Within DFT (r2SCAN), GeIrO4 in P-421m is found to have a maximum on-site magnetic moment of 0.32 μ_B, a Js of 0.00 T, an absolute spin polarisation at the Fermi level of 0.00 % and an energy by which FM order is favored over the best competing order of -15 meV per magnetic atom.

Within r2SCAN+rVV10 shifted to the HSE06 gap, Cs2Ag2CdCl6 in R-3m is found to have a n∞ of 1.78, an ε_inf of 3.19, an index of refraction at 589 nm of 1.83, a zero-frequency electronic birefringence Δn(0) of 0.041, a Δn(589 nm) of 0.052 and an Abbe value of 25.

Within DFT (r2SCAN), CaBiO2Cl in P21/m is found to have an ε_inf of 3.78, a phonon contribution to the static permittivity of 8.99, an index of refraction of 1.94, a birefringence δ of 0.150, a normal-incidence reflectance below the band gap of 0.103 and an electronic polarisability of 11.4 Å³ per formula unit.

SrPtTeO6 in P312 was studied in DFT (r2SCAN) (remark: signs depend on the cell's orientation), where its linear electrooptic coefficient r22 (electronic only) equals -0.45 pm/V and its linear electrooptic coefficient r41 (electronic only) equals 0.00 pm/V.

Within DFT (r2SCAN), Zn3In5 in Cmmm is found to have a Drude plasma frequency of 9.43 eV, a root-mean-square Fermi velocity of 14.2 ×10⁵ m/s, a ρ0 × λ of 8.26 ×10⁻¹⁶ Ω m², an ωp,min of 9.06 eV, a highest plasma frequency ωp in any direction of 9.70 eV and a resistivity scaling figure of merit ρλ for the best axis of 7.84 ×10⁻¹⁶ Ω m².

Within r2SCAN+rVV10, amorphous In55Zn31Al14 oxide (remark: a learned potential made the glass) is found to have a mass density (ρ) of 6.105 g/cm³, a modulus of elasticity in tension of 107.125 GPa, an average cation CN of 5.047, a bond length (mean) of 2.070 Å and a formation energy per atom (E_form) of -1.920 eV/atom.

NiAl2GeO6 in R3 (calculated at 300 K) was studied in r2SCAN+U, where its third-order force as a percentage of the second-order force for classical thermal displacements equals 11, its four-phonon scattering as a percentage of all scattering of heat-carrying phonons equals 2 and its percent of lattice heat conduction due to interband phonon tunneling equals 2.

the cesium zirconium chloride (111)/CaAgP (10-10) interface was studied in r2SCAN+rVV10, where its ideal work of separation equals 0.428 J m-2, its minimum atom–atom distance between film and substrate equals 2.86 Å and its potential step due to the interface dipole equals -0.320 eV.